Computed values

## CaNiRh2B (#123)
DFT (r2SCAN) results
zz component of the Ca electric-field-gradient tensor in its principal axis system: -0.70 ×10²¹ V/m²
asymmetry parameter of the electric field gradient at Ca: 0.00
Ca quadrupolar coupling constant CQ (absolute value): 0.695 MHz
highest ν_NQR(Ca): 0.149 MHz
zz component of the Ni electric-field-gradient tensor in its principal axis system: 0.67 ×10²¹ V/m²
asymmetry parameter of the electric field gradient at Ni: 0.00